With PBE, we obtain for Ce2Co3Be in R-3m a net moment of 0.00 μB/formula unit. Calculations on ZnBe₃Se₄ in No. 121 with r²SCAN yield a magnetic moment per formula unit of 0.00 μB. With HSEsol, we obtain for honeycomb Na₂IrO₃ a total magnetic moment of 1.00 μB per formula unit. Calculations on KSiH₃S in No. 14 with HSE06 yield a total magnetic moment of 0.00 μB/formula unit. Calculations on BaFe₂Al₉H₂ in No. 65 with r²SCAN yield a magnetic moment of 0.00 μB/formula unit. With PBE, we obtain for La₅V₄N₁₀ in No. 139 a net magnetisation per formula unit of 0.00 Bohr magnetons. Calculations on V₃Fe₂PbO₈ in No. 40 with r²SCAN (remark: another spin order may be lower) yield a magnetic moment of 1.01 μB per formula unit. Calculations on LiEuAs in No. 62 with r²SCAN yield a magnetic moment of 7.00 μB/formula unit. Calculations on Mo2FeB2 in Immm with r²SCAN yield a total spin moment of 0.00 μB/formula unit. Calculations on BaNb2O6 in Cm with r²SCAN yield a magnetic moment of 0.00 μB/formula unit. With optB86b-vdW, we obtain for Ba₂Si₂O₅Cl₂ in No. 155 a total magnetic moment per formula unit of 0.00 μB. With r2SCAN0, we obtain for LiAsF₆ in No. 148 a net magnetic moment of 0.00 μB/formula unit. With r2SCAN+rVV10, we obtain for Tl₃SeI in No. 107 a net moment of 0.00 μB/formula unit. With HSE03, we obtain for Co₃Ge in No. 225 a net magnetisation per formula unit of 4.55 Bohr magnetons. Calculations on Ti₃Ag₄ in No. 139 with PBEsol+SOC (remark: other calculations of this phase find no net moment) yield a magnetic moment of 0.66 μB per formula unit. With r2SCANh, we obtain for ZnBe₂N₂ in No. 139 a magnetic moment per formula unit of 0.00 μB. Calculations on KSi₂N₃ in No. 15 with r²SCAN yield a total spin moment of 0.00 μB/formula unit. Calculations on inverse spinel CuFe₂O₄ in No. 74 with revPBE+D3 (remark: D3 may have made this false) yield a total magnetic moment of 0.98 μB/formula unit. With r²SCAN, we obtain for Nd₃Co₂B₂N₃ in No. 139 (remark: 4f moments left out) a magnetic moment of 0.00 μB per formula unit. Calculations on RbAuTe in No. 51 with PBE yield a net magnetic moment of 0.00 μB per formula unit. Calculations on BaFe₂Se₄ in No. 87 with r²SCAN (remark: not the ground state) yield a magnetic moment of 6.00 μB per formula unit. With r²SCAN, we obtain for MgPb in No. 166 a total spin moment of 0.00 μB per formula unit. With r²SCAN, we obtain for NbMoRuCo₃ in No. 160 (remark: another spin order may be lower) a net moment per formula unit of 5.58 μB. Calculations on Sc2MnCo3 in P-3m1 with PBEsol (remark: another spin order may be lower) yield a net magnetisation per formula unit of 4.50 Bohr magnetons.